Simulation summary

In9GaPb2 (space group Pmmm) was studied in PET-OMAD-S (machine-learned potential) (remark: doubtful: it relaxed to a cell whose proportions differ from the given one's by over 8%), where its unit cell volume equals 311.1 Å³, its number of atoms in the cell equals 12 and its volume per atom equals 25.92 Å³.
Within r²SCAN, SrFeIrO6 (space group C2) is found to have a cell volume V (18 atoms) of 244.1 Å³.
Within PET-MAD-S 1.6 (machine-learned potential), Ti4SiC3 (space group Pm-3m) is found to have a unit cell volume of 93.66 Å³ and a number of formula units Z of 1.
Zr4TiZnSb2 (space group I4/mcm) was studied in r²SCAN, where its cell volume V (Z = 4) equals 656.6 Å³ and its volume per atom equals 20.52 Å³.
Within TPSS, ZrTaNb (space group P3m1) is found to have a volume of the conventional unit cell of 58.04 Å³ and a number of atoms in the cell of 3.
Within GGA-PBEsol, Pb2HgZn3O6 (space group P3m1) is found to have a volume of the conventional unit cell of 182.1 Å³ and a number of atoms in the cell of 12.
SrLa2HfO6 (space group R-3) was studied in r²SCAN, where its volume of the conventional unit cell (hexagonal axes, 30 atoms) equals 473.8 Å³.
LiTl5Sr9O12 (space group P31m) was studied in r2SCAN+rVV10, where its unit-cell volume equals 503.3 Å³ and its number of formula units Z equals 1.